First-principles data

* famatinite Cu3SbS4 (I-42m, #121): AM05 unit-cell volume 305.2 Å³, number of formula units Z 2, volume per atom 19.08 Å³
* CsAs2Te (P2_1/m, #11): r2SCAN+rVV10 unit cell volume (Z = 4) 576.5 Å³, volume per atom 36.03 Å³
* Zr2NiRh5 (Pbam, #55): DFT-r2SCAN unit cell volume 237.1 Å³, number of formula units Z 2
* K2NaP (Cmcm, #63): DFT-r2SCAN cell volume V 484.1 Å³, number of atoms in the cell 16
* NiSnO3 (R-3, #148): DFT-r2SCAN unit-cell volume (hexagonal axes, 30 atoms) 332.7 Å³
* ordered Tl2Cd0.5Hg0.5SiTe4 (P-42m, #111): DFT-HSE06 conventional cell volume (16 atoms) 523.6 Å³
* Ca3WO6 (P2_1/c, #14): MACE-MPA-0 (machine-learned potential) unit cell volume (20 atoms) 267.5 Å³
* BaZrZnAs3 (P2_1/m, #11): r2SCAN+rVV10 unit-cell volume (Z = 2) 300.7 Å³, volume per atom 25.06 Å³
* C15 ZrFe2: EAM (force field) cell volume V (24 atoms) 328.2 Å³
* Rb2AgSb (Cmcm, #63): vdW-DF-cx cell volume V (16 atoms) 586.9 Å³
* La2Pd2Au3 (C2/m): DFT-r2SCAN unit cell volume (Z = 2) 303.6 Å³
* Rb2AgInCl6 double perovskite: revPBE+D3(BJ) volume of the unit cell (Z = 4) 1142 Å³, volume per atom 28.55 Å³
* Mg4Cd2TeSe5 (P1, #1): PET-OMAD-S (machine-learned potential) volume of the conventional unit cell 334.3 Å³, number of atoms in the cell 12
* Ac2IrN3 (Immm): r2SCAN+rVV10 conventional cell volume 201.2 Å³, number of atoms in the cell 12, volume per atom 16.77 Å³
* Se2Cl (C2/m): PET-MAD-S 1.6+D3(BJ) (machine-learned potential) conventional cell volume 310.3 Å³, number of atoms in the cell 12
* ZnS2O7 (C2): DFT-PBE unit cell volume (Z = 2) 278.2 Å³, volume per atom 13.91 Å³
* Ca4Ga6O13 (I-43m, #217): DFT (LDA) cell volume (Z = 2) 712.6 Å³
* Bi15Sc16NbO48 (P1, #1): DFT-r2SCAN cell volume V 1088 Å³, number of formula units Z 1, volume per atom 13.60 Å³
* Ba2CaSeO6 (Fm-3m, #225): vdW-DF3-opt2 conventional cell volume 556.0 Å³, number of atoms in the cell 40, volume per atom 13.90 Å³
* Sr2CdSi (Amm2, #38): DFT-PBEsol volume of the conventional unit cell 245.7 Å³, number of atoms in the cell 8
* CsCdAuS2 (Cmme, #67): r2SCAN0 cell volume (Z = 4) 574.4 Å³, volume per atom 28.72 Å³
* CoNi2Zn (Pmmm, #47): DFT-r2SCAN conventional cell volume 44.72 Å³, number of atoms in the cell 4
* KNa(N3)2 (P4/mcc, #124): DFT-PBEsol unit-cell volume 228.6 Å³, number of formula units Z 2, volume per atom 14.29 Å³
* CsBrCl2 (Pnma): r2SCAN+rVV10 volume of the conventional unit cell (Z = 4) 540.8 Å³